Fe$_{2}$B$_{2}$O$_{5}$ (space group P$\bar{1}$, No. 2) by PBE+U → volume 10.5 Å³/atom
Zr$_{6}$IrAs$_{2}$ (space group P$\bar{6}$2m, No. 189) by DFT-r2SCAN → elastic constant (C11) 218 GPa, elastic constant (C12) 91.3 GPa, elastic constant (C13) 98.3 GPa, elastic constant (C33) 200 GPa, elastic constant (C44) 84.8 GPa
NaBiCd$_{2}$Cl$_{8}$ (space group P2/m, No. 10) by r2SCAN shifted to the HSE06 gap with spin–orbit coupling → refractive index at long wavelengths 1.97, electronic permittivity 3.88, refractive index at 589 nm 2.06, birefringence at long wavelengths 0.033, birefringence at 589 nm 0.030, Abbe number 14
BaZrN$_{2}$ (space group P4/nmm, No. 129) by Boltzmann equation in r2SCAN → share of the lattice thermal conductivity that is tunnelling between modes at 300 K by the Boltzmann equation in r2SCAN 3.60 %, ratio of the best direction's lattice thermal conductivity to the worst's at 300 K by the Boltzmann equation in r2SCAN 1.78, lattice thermal conductivity in its worst direction at 300 K by the Boltzmann equation in r2SCAN 3.20 W/(m K), mean width of the phonons, as a share of their frequency, at 300 K by the Boltzmann equation in r2SCAN 2.16 %, mean lattice thermal conductivity at 300 K by the Boltzmann equation in r2SCAN 4.86 W/(m K)